Calculated properties

| Crystal | Symmetry | Case | Method | Remark | Result | observed |
|---|---|---|---|---|---|---|
| Y4C | P-3m1, #164 | - | r2SCAN meta-GGA | elastically unstable | calculated density 4.40 g/cm3 | - |
| InCuS2 | P1, #1 | - | r2SCAN meta-GGA | - | calculated density 4.738 g/cm3; avg. NN distance r_NN 2.339 Å; lattice parameter a 6.770 Å; lattice parameter b 6.771 Å; lattice constant c 7.848 Å | InCuS2 (chalcopyrite, I-42d): density 4.75 g/cm³ |
| Ti2V8O15 | C2/c | - | r2SCAN meta-GGA | - | calculated density 4.91 g/cm3; E_hull (compound itself excluded from the hull) -6 meV atom⁻¹; E_coh per atom 6.37 eV/atom | - |
| MnGe2O6 | P4_2/mnm, #136 | - | r2SCAN+U | - | calculated density 5.87 g/cm3; E_hull (compound itself excluded from the hull) 0 meV atom⁻¹ | - |
| Zn5Ni | P-62m, #189 | - | r2SCAN+rVV10 | - | calculated density 8.30 g/cm3; E_hull (compound itself excluded from the hull) 57 meV atom⁻¹; E_coh per atom 2.34 eV/atom; DOS at the Fermi level 0.30 per eV per atom | - |
| GaSbO3 | R3m, #160 | - | r2SCAN meta-GGA | - | calculated density 6.285 g/cm3; avg. NN distance r_NN 1.928 Å; lattice parameter a 5.572 Å; lattice constant c 7.060 Å; Ga-site bond length averaged over the 6 nearest neighbours 2.026 Å | - |
| ScCaSbS | P4/nmm, #129 | - | r2SCAN meta-GGA | - | calculated density 4.08 g/cm3; E_hull (compound itself excluded from the hull) 46 meV atom⁻¹; E_coh per atom 4.64 eV/atom; DOS at the Fermi level 0.07 per eV per atom | - |
| NpY2S3 | P-3m1, #164 | - | r2SCAN meta-GGA | - | calculated density 6.57 g/cm3; E_hull (compound itself excluded from the hull) -6 meV atom⁻¹; E_coh per atom 5.79 eV/atom; DOS at the Fermi level 0.49 per eV per atom | - |
| Zr3Ir | Pm-3n | - | r2SCAN meta-GGA | - | calculated density 9.800 g/cm3; avg. NN distance r_NN 2.782 Å; lattice parameter a 5.405 Å; average nearest-neighbor distance around Zr (CN = 14) 3.141 Å | - |
| Ta3HfIn3Ba5O18 | P1, #1 | - | r2SCAN meta-GGA | - | calculated density 7.95 g/cm3; E_coh per atom 6.29 eV/atom | - |
| MoTa2Te2S4 | R-3m, #166 | - | r2SCAN+rVV10 | - | calculated density 7.30 g/cm3; E_hull (compound itself excluded from the hull) 40 meV atom⁻¹; E_coh per atom 5.33 eV/atom; DOS at the Fermi level 0.64 per eV per atom | - |
| BiSn2F | P1, #1 | - | r2SCAN+rVV10 | - | calculated density 6.86 g/cm3; E_hull (compound itself excluded from the hull) 67 meV atom⁻¹; E_coh per atom 3.44 eV/atom; DOS at the Fermi level 0.05 per eV per atom | - |
| ZnNi6Co | Fm-3m, #225 | - | DFT (PBEsol) | - | calculated density 9.32 g/cm3; DOS at the Fermi level 1.11 per eV per atom | - |
| Ni–W–Si metallic glass (71 at.% Ni, 11 at.% W and 18 at.% Si) | - | - | r2SCAN meta-GGA | a learned potential made the glass | mass density (ρ) 9.830 g/cm3; ⟨CN⟩ 12.2; bond length averaged over all bonds 2.512 Å; formation energy per atom (E_form) -0.176 eV/atom | - |
| TaSc2FeS6 | P3m1, #156 | - | r2SCAN+rVV10 | - | calculated density 4.26 g/cm3; E_hull (compound itself excluded from the hull) 81 meV atom⁻¹; E_coh per atom 5.53 eV/atom; DOS at the Fermi level 0.38 per eV per atom | - |
| GeTeSe4 | P1, #1 | - | r2SCAN+rVV10 | - | calculated density 4.59 g/cm3; E_hull (compound itself excluded from the hull) 68 meV atom⁻¹; E_coh per atom 2.99 eV/atom | - |
| GaCu5 | Cmmm, #65 | - | DFT (PBEsol) | - | calculated density 9.094 g/cm3; avg. NN distance r_NN 2.532 Å; lattice parameter a 3.604 Å; lattice parameter b 10.80 Å; lattice constant c 3.637 Å; average first-shell bond length around the Cu site 2.647 Å | - |
| ThB2C | P6/mmm | no spin | r2SCAN meta-GGA | - | calculated density 8.81 g/cm3; E_coh per atom 7.00 eV/atom; DOS at the Fermi level 0.211 per eV per atom | - |
| MoPtAg2Te6 | P2_1/c, #14 | - | r2SCAN+rVV10 | - | calculated density 7.98 g/cm3; E_hull (compound itself excluded from the hull) 47 meV atom⁻¹; E_coh per atom 3.55 eV/atom; DOS at the Fermi level 0.07 per eV per atom | - |
| amorphous lanthanum hafnium barium oxide (Hf/(La+Hf+Ba) = 0.22, Ba/(La+Hf+Ba) = 0.12) | - | - | r2SCAN+rVV10 | a learned potential made the glass | mass density (ρ) 6.633 g/cm3; elastic modulus 76.924 GPa; avg. CN of cations 6.271; bond length averaged over all bonds 2.414 Å; formation energy per atom (E_form) -3.628 eV/atom | - |
| PbRb2O3 | Pnma, #62 | - | r2SCAN meta-GGA | - | calculated density 5.78 g/cm3; E_hull (compound itself excluded from the hull) -44 meV atom⁻¹; E_coh per atom 3.47 eV/atom | density 5.69 g/cm³ (directly measured, not X-ray density) |
| Mo2CaO4 | I-4m2, #119 | - | r2SCAN meta-GGA | - | calculated density 6.02 g/cm3; E_hull (compound itself excluded from the hull) 172 meV atom⁻¹; E_coh per atom 5.73 eV/atom | - |
| amorphous aluminum silicon yttrium oxide (Si/(Al+Si+Y) = 0.34, Y/(Al+Si+Y) = 0.23) | - | - | r2SCAN+rVV10 | a learned potential made the glass | mass density (ρ) 3.40 g/cm3 | - |
| HgMg2O3 | Pmmm, #47 | - | r2SCAN meta-GGA | - | calculated density 7.217 g/cm3; avg. NN distance r_NN 2.176 Å; lattice parameter a 3.141 Å; lattice parameter b 4.485 Å; lattice constant c 9.706 Å; Hg-site bond length averaged over the 6 nearest neighbours 2.324 Å | - |